| Formula | Symmetry | Method | Result | measured |
|---|---|---|---|---|
| MnSeF | P3m1 | r2SCAN+rVV10 | energy above hull (E_hull) 226 meV/atom; cohesive energy 3.92 eV atom⁻¹; total density of states (TDOS) at E_F 0.37 per eV per atom; bare linear specific-heat coefficient γ_b 2.58 mJ/(mol K²); D_calc 4.85 g/cm³ | - |
| Sc2CrRu3 | P63/mmc | r2SCAN | energy above hull (E_hull) 50 meV/atom; cohesive energy 5.41 eV atom⁻¹; total density of states (TDOS) at E_F 0.85 per eV per atom; bare linear specific-heat coefficient γ_b 12.06 mJ/(mol K²); D_calc 7.69 g/cm³ | - |
| CeCuPb | P63/mmc | r2SCAN | energy above hull (E_hull) 45 meV/atom; cohesive energy 4.01 eV atom⁻¹; total density of states (TDOS) at E_F 0.13 per eV per atom; bare linear specific-heat coefficient γ_b 0.90 mJ/(mol K²); D_calc 9.02 g/cm³; formation enthalpy with spin-orbit coupling -0.467 eV atom⁻¹ | - |
| LaIrIn2Bi | P4/mmm | r2SCAN+rVV10 | energy above hull (E_hull) 134 meV/atom; cohesive energy 4.48 eV atom⁻¹; total density of states (TDOS) at E_F 0.62 per eV per atom; bare linear specific-heat coefficient γ_b 7.25 mJ/(mol K²); D_calc 8.92 g/cm³; formation enthalpy with spin-orbit coupling -0.547 eV atom⁻¹ | - |
| Na3PdO4 | P2/c | r2SCAN | energy above hull (E_hull) 73 meV/atom; cohesive energy 3.50 eV atom⁻¹; total density of states (TDOS) at E_F 0.53 per eV per atom; bare linear specific-heat coefficient γ_b 9.92 mJ/(mol K²); D_calc 4.31 g/cm³ | - |
| Zr2CoNiSb2 | I-42d | r2SCAN | energy above hull (E_hull) 23 meV/atom; cohesive energy 5.03 eV atom⁻¹; total density of states (TDOS) at E_F 0.49 per eV per atom; bare linear specific-heat coefficient γ_b 6.90 mJ/(mol K²); D_calc 7.99 g/cm³; formation enthalpy with spin-orbit coupling -0.720 eV atom⁻¹ | - |
| Y4PdCu3 | Pmm2 | r2SCAN | energy above hull (E_hull) 6 meV/atom; cohesive energy 4.44 eV atom⁻¹; total density of states (TDOS) at E_F 0.70 per eV per atom; bare linear specific-heat coefficient γ_b 13.12 mJ/(mol K²); D_calc 6.22 g/cm³ | - |
| ScNi2Ge3 | I4/mmm | r2SCAN | energy above hull (E_hull) 31 meV/atom; cohesive energy 4.66 eV atom⁻¹; total density of states (TDOS) at E_F 0.48 per eV per atom; bare linear specific-heat coefficient γ_b 6.72 mJ/(mol K²); D_calc 6.80 g/cm³ | - |
| LaMgRu2Ge2 | P4mm | r2SCAN | energy above hull (E_hull) 47 meV/atom; cohesive energy 4.91 eV atom⁻¹; total density of states (TDOS) at E_F 0.38 per eV per atom; bare linear specific-heat coefficient γ_b 5.34 mJ/(mol K²); D_calc 7.08 g/cm³ | - |
| ScCoNiP2 | I-4m2 | r2SCAN | energy above hull (E_hull) 35 meV/atom; cohesive energy 5.01 eV atom⁻¹; total density of states (TDOS) at E_F 0.43 per eV per atom; bare linear specific-heat coefficient γ_b 5.05 mJ/(mol K²); D_calc 5.83 g/cm³ | - |
| Ta3W | R-3m | r2SCAN | energy above hull (E_hull) 36 meV/atom; cohesive energy 7.99 eV atom⁻¹; total density of states (TDOS) at E_F 0.99 per eV per atom; bare linear specific-heat coefficient γ_b 9.32 mJ/(mol K²); D_calc 17.35 g/cm³; formation enthalpy with spin-orbit coupling -0.026 eV atom⁻¹ | - |
| Ba2SrYS4 | P2/m | r2SCAN+rVV10 | energy above hull (E_hull) 29 meV/atom; cohesive energy 5.28 eV atom⁻¹; total density of states (TDOS) at E_F 0.23 per eV per atom; bare linear specific-heat coefficient γ_b 4.40 mJ/(mol K²); D_calc 4.37 g/cm³ | - |
| AgIn3Sn2Se8 | R3m | r2SCAN+rVV10 | energy above hull (E_hull) 52 meV/atom; cohesive energy 3.33 eV atom⁻¹; total density of states (TDOS) at E_F 0.18 per eV per atom; bare linear specific-heat coefficient γ_b 6.0 mJ/(mol K²); D_calc 5.81 g/cm³; formation enthalpy with spin-orbit coupling -0.493 eV atom⁻¹ | - |
| CaLa2Sn2 | P4/mbm | r2SCAN | energy above hull (E_hull) 1 meV/atom; cohesive energy 4.17 eV atom⁻¹; total density of states (TDOS) at E_F 0.41 per eV per atom; bare linear specific-heat coefficient γ_b 4.80 mJ/(mol K²); D_calc 5.63 g/cm³; formation enthalpy with spin-orbit coupling -0.883 eV atom⁻¹ | - |
| LaRh4B4 | P42/n | r2SCAN | energy above hull (E_hull) 19 meV/atom; cohesive energy 6.26 eV atom⁻¹; total density of states (TDOS) at E_F 0.28 per eV per atom; bare linear specific-heat coefficient γ_b 5.94 mJ/(mol K²); D_calc 8.56 g/cm³ | - |
| Ba2SrMg3 | P4/mmm | r2SCAN | energy above hull (E_hull) 34 meV/atom; cohesive energy 1.88 eV atom⁻¹; total density of states (TDOS) at E_F 0.75 per eV per atom; bare linear specific-heat coefficient γ_b 10.56 mJ/(mol K²); D_calc 2.99 g/cm³ | - |
| Zr3NiIr2Ga3 | P-62m | r2SCAN | energy above hull (E_hull) 0.0 meV/atom; cohesive energy 5.81 eV atom⁻¹; total density of states (TDOS) at E_F 0.37 per eV per atom; bare linear specific-heat coefficient γ_b 7.83 mJ/(mol K²); D_calc 10.3 g/cm³; formation enthalpy with spin-orbit coupling -0.865 eV atom⁻¹ | - |
| Sr2MgNi3Ge4 | P-4m2 | r2SCAN | energy above hull (E_hull) 75 meV/atom; cohesive energy 3.92 eV atom⁻¹; total density of states (TDOS) at E_F 0.49 per eV per atom; bare linear specific-heat coefficient γ_b 11.6 mJ/(mol K²); D_calc 6.00 g/cm³ | - |
| Y4AsSe3 | Cmmm | r2SCAN | energy above hull (E_hull) 0.0 meV/atom; cohesive energy 5.37 eV atom⁻¹; total density of states (TDOS) at E_F 0.42 per eV per atom; bare linear specific-heat coefficient γ_b 7.92 mJ/(mol K²); D_calc 5.73 g/cm³ | - |
| CaCo5Zn7 | Imm2 | r2SCAN | energy above hull (E_hull) 41 meV/atom; cohesive energy 2.87 eV atom⁻¹; total density of states (TDOS) at E_F 0.27 per eV per atom; bare linear specific-heat coefficient γ_b 8.5 mJ/(mol K²); D_calc 7.31 g/cm³ | - |
| MnCoPt6 | P4/mmm | r2SCAN | energy above hull (E_hull) 2 meV/atom; cohesive energy 5.57 eV atom⁻¹; total density of states (TDOS) at E_F 0.85 per eV per atom; bare linear specific-heat coefficient γ_b 16.00 mJ/(mol K²); D_calc 18.11 g/cm³; formation enthalpy with spin-orbit coupling -0.301 eV atom⁻¹ | - |
| Mn2CrGa | P4/mmm | r2SCAN | energy above hull (E_hull) 50 meV/atom; cohesive energy 3.30 eV atom⁻¹; total density of states (TDOS) at E_F 0.52 per eV per atom; bare linear specific-heat coefficient γ_b 4.92 mJ/(mol K²); D_calc 6.63 g/cm³ | - |
| VCoPd6 | P4/mmm | r2SCAN | energy above hull (E_hull) 31 meV/atom; cohesive energy 4.40 eV atom⁻¹; total density of states (TDOS) at E_F 1.02 per eV per atom; bare linear specific-heat coefficient γ_b 19.28 mJ/(mol K²); D_calc 10.8 g/cm³ | - |
| 4H-NbSe2 | P-6m2 | r2SCAN+rVV10 | energy above hull (E_hull) 0.0 meV/atom; cohesive energy 5.07 eV atom⁻¹; total density of states (TDOS) at E_F 0.34 per eV per atom; bare linear specific-heat coefficient γ_b 2.43 mJ/(mol K²); D_calc 6.20 g/cm³ | density 6.28 g/cm³ (layered hexagonal); NbSe2 (P63/mmc): Sommerfeld coefficient 20.49 mJ/(mol K²) |
| TiRhIrIn | I-4m2 | r2SCAN | energy above hull (E_hull) 20 meV/atom; cohesive energy 5.64 eV atom⁻¹; total density of states (TDOS) at E_F 0.28 per eV per atom; bare linear specific-heat coefficient γ_b 2.60 mJ/(mol K²); D_calc 12.2 g/cm³; formation enthalpy with spin-orbit coupling -0.721 eV atom⁻¹ | - |
| Ti6Sn2C | P-3m1 | r2SCAN | energy above hull (E_hull) 7 meV/atom; cohesive energy 5.23 eV atom⁻¹; total density of states (TDOS) at E_F 0.57 per eV per atom; bare linear specific-heat coefficient γ_b 12.15 mJ/(mol K²); D_calc 6.01 g/cm³; formation enthalpy with spin-orbit coupling -0.540 eV atom⁻¹ | - |
| Sr8AgZn2 | C2/m | r2SCAN | energy above hull (E_hull) 57 meV/atom; cohesive energy 1.90 eV atom⁻¹; total density of states (TDOS) at E_F 0.61 per eV per atom; bare linear specific-heat coefficient γ_b 15.7 mJ/(mol K²); D_calc 3.52 g/cm³ | - |
| Y5Sc3S8 | R-3m | r2SCAN | energy above hull (E_hull) 24 meV/atom; cohesive energy 5.71 eV atom⁻¹; total density of states (TDOS) at E_F 0.51 per eV per atom; bare linear specific-heat coefficient γ_b 19.2 mJ/(mol K²); D_calc 4.37 g/cm³ | - |
| ScGa2 | P6/mmm | r2SCAN | energy above hull (E_hull) 12 meV/atom; cohesive energy 3.85 eV atom⁻¹; total density of states (TDOS) at E_F 0.37 per eV per atom; bare linear specific-heat coefficient γ_b 2.58 mJ/(mol K²); D_calc 5.84 g/cm³ | - |
| Ba4PdPt3 | Pmm2 | r2SCAN | energy above hull (E_hull) 34 meV/atom; cohesive energy 4.44 eV atom⁻¹; total density of states (TDOS) at E_F 0.08 per eV per atom; bare linear specific-heat coefficient γ_b 1.60 mJ/(mol K²); D_calc 8.65 g/cm³; formation enthalpy with spin-orbit coupling -0.734 eV atom⁻¹ | - |
| Zr6CuGa2 | P-62m | r2SCAN | energy above hull (E_hull) 39 meV/atom; cohesive energy 5.21 eV atom⁻¹; total density of states (TDOS) at E_F 1.01 per eV per atom; bare linear specific-heat coefficient γ_b 21.42 mJ/(mol K²); D_calc 6.85 g/cm³ | - |
| BaIn3Sn | Imm2 | r2SCAN | energy above hull (E_hull) 15 meV/atom; cohesive energy 2.97 eV atom⁻¹; total density of states (TDOS) at E_F 0.25 per eV per atom; bare linear specific-heat coefficient γ_b 2.90 mJ/(mol K²); D_calc 6.40 g/cm³; formation enthalpy with spin-orbit coupling -0.478 eV atom⁻¹ | - |